Simulation summary

At the DFT-r2SCAN level, the B2 IrY(1 1 0) surface (IrY-terminated, with IrY beneath) shows a directionally averaged tensile surface stress of 2.9 N/m.
At the DFT-PBEsol level, Co4Ni2Pt3 intermetallic (space group C2/m) shows a bulk modulus K of 248 GPa.
According to r2SCAN+rVV10 with HSE06 band edges, Rh (110)/BiAlO3 (11-20) (remark: this method failed a lab check: a barrier's change between two metals on one substrate) has an n-type Schottky barrier of 1.86 eV and a p-type Schottky barrier of 1.82 eV.
According to DFT-PBEsol, ScRhPt2 intermetallic (space group P4/mmm) (-2% strain applied along the [100] axis) has a minimum optical phonon frequency ω_min at the Γ point (imaginary modes negative) of 121.7 1/cm.